Calculated properties

Ba2HfWO7 (Ama2); r²SCAN+rVV10; net magnetization 0.0 μ_B/atom
beryllium-doped c-BN with a doping level of 10^19.3/cm³, grown in a hydrogen ambient at 10^0 bar (T_growth = 1700 °C, anion share = 1); r²SCAN (remark: hydrogen from H2 or its compound with the anion, whichever gives it the lower chemical potential); log₁₀ of the hole density in cm⁻³ 18.70; decimal logarithm of the solubility in atoms per cubic centimetre 19.79; μ − μ_sat -0.395 eV
trigonal potassium scandium vanadium oxide K₃ScV₂O₈ (#164); r2SCAN; heat of formation -2.8 eV per atom
monoclinic molybdenum tetrachloride (#12); r²SCAN+rVV10; highest magnetic moment on any atom 0.63 Bohr magnetons; magnetisation μ_0M 0.10 T; absolute DOS spin polarization at E_F 100 %; lowest energy among non-FM spin configurations, referenced to FM 1 meV per magnetic atom
orthorhombic cobalt iron aluminum oxide CoFeAlO₄ (#74); PBE+U; highest magnetic moment on any atom 3.93 Bohr magnetons; magnetisation μ_0M 0.00 T; lowest energy among non-FM spin configurations, referenced to FM -7 meV per magnetic atom [lab value: CoFeAlO4 (spinel, Fd-3m): saturation moment per atom 0.133 μB (0 K)]
C15 ZrZn₂ (#227); PBEsol; intrinsic resistivity at 300 K 68 μΩ cm
NaCl-type magnesium selenide; RPBE+D3+SOC; m_e* 0.29 m_e
orthorhombic Cs-Rb-Au compound CsRbAu (#63); r2SCAN; heat of formation -0.2 eV per atom
rhombohedral AIS (#166), lattice parameters set to NaInS₂ values; PBEsol; mean nearest-neighbor separation 2.717 Å; average distance from the Ag site to its 6 nearest neighbors 2.820 Å
tetragonal TiSiS (#139); PBEsol with the coupling to phonons; linear specific heat coefficient 5.10 mJ/(mol K²)
orthorhombic strontium iron oxide Sr₃Fe₂O₅ (#71); HSE06+D3; heat of formation -2.5 eV per atom
Mg2AgSn2 (I41/amd); PET-OMat-S (machine-learned potential); heat of formation -0.1 eV per atom
cubic Cs₃SbO₃ (#198); r2SCAN; ε_∞ (r2SCAN) 3.18
trigonal CdZrTeO₆ (#149); r2SCAN; mass per unit volume 5.98 g/cc; cohesive energy E_c 4.88 eV per atom
ZB indium(III) phosphide; HSE06; calculated bandgap energy 1.5 eV [lab value: band gap 1.35 eV (cubic (-43m))]
hexagonal strontium gold antimonide SrAuSb (#194); rSCAN; calculated bandgap energy 0.0 eV
hexagonal Al-Ti compound AlTi (#194); PBEsol; intrinsic resistivity at 300 K 38 μΩ cm [lab value: AlTi (phase not stated): resistivity 48.5 μΩ cm (fused sample)]
palmierite-type strontium orthovanadate; r2SCAN; mass per unit volume 4.48 g/cc; energy relative to competing phases -101 meV atom⁻¹; cohesive energy E_c 6.01 eV per atom
tetragonal zirconium tantalum carbide ZrTa₃C₄ (#123); PBE; heat of formation -0.7 eV per atom
monoclinic bismuth orthoborate (#13); HSE06+D3; calculated smallest valence-to-conduction band separation at the same k-point 4.04 eV; calculated E_g (with SOC) 3.29 eV; mass per unit volume 7.01 g/cc; energy relative to competing phases 41 meV atom⁻¹
tetragonal lithium silver niobium selenide LiAg₂NbSe₄ (#111); r2SCAN; mass per unit volume 4.39 g/cc; energy relative to competing phases -1 meV atom⁻¹
tetragonal lutetium aluminum nitride LuAlN₂ (#123); PBEsol; Hill-averaged shear modulus G_H 165.5 GPa; Young's modulus (Voigt–Reuss–Hill average) 393.1 GPa; elastic stiffness constant C11 436.8 GPa; elastic stiffness constant C12 81.11 GPa; elastic stiffness constant C13 107.6 GPa
rhombohedral manganese iron zinc germanide Mn₂Fe₃ZnGe₂ (#160); PBE; highest magnetic moment on any atom 2.72 Bohr magnetons; magnetisation μ_0M 0.17 T; absolute DOS spin polarization at E_F 4 %; lowest energy among non-FM spin configurations, referenced to FM -14 meV per magnetic atom
TaPt2Al (P4/mmm); LDA; density of states within about 0.2 eV of the Fermi energy 0.623 states/eV per atom; average Fermi velocity 4.707 10⁵ m/s